{"compound": "Ti10Si3Sb3", "space_group": "P-62m", "method": "r2SCAN", "D(E_F) [per eV per atom]": 0.76}
{"compound": "Y12Co5Al", "space_group": "Immm", "method": "r2SCAN", "D(E_F) [per eV per atom]": 0.66}
{"compound": "HfZrB3", "space_group": "Cmcm", "method": "r2SCAN", "D(E_F) [per eV per atom]": 0.23}